According to r2SCAN meta-GGA, orthorhombic ZnBe2O3 [No. 36] has a calculated least direct gap of 4.58 eV.
According to HSE06 hybrid DFT, Cd3BeTe4 [I-42m] has a calculated least direct gap of 2.07 eV and a calculated band gap with spin-orbit coupling of 1.77 eV.
At the HSE06 hybrid DFT level, monoclinic Na3Ca2PaS6 [No. 12] shows a calculated least direct gap of 3.50 eV, a calculated band gap with spin-orbit coupling of 3.38 eV and a calculated least direct gap with spin-orbit coupling of 3.40 eV.
According to GW (G0W0@r2SCAN), YVO4 [I41/amd] has a calculated least direct gap of 5.20 eV, a quasiparticle weight at valence top of 0.75, a quasiparticle weight at conduction bottom of 0.76, a calculated band gap with spin-orbit coupling of 5.20 eV and a calculated least direct gap with spin-orbit coupling of 5.20 eV. Measurements on it find an optical gap of 4.0 eV (approximate absorption edge) and an optical gap of 4.0 eV (absorption edge, approximate).